Calculated properties

ReMo2Nb5 (No. 123); GGA-PBEsol; phonon-limited resistivity at 300 K along the best direction: 6.25 μΩ cm; ratio of the highest to the lowest resistivity by direction: 1.86; resistivity at 300 K of a square wire 8 nm wide: 14.7 μΩ cm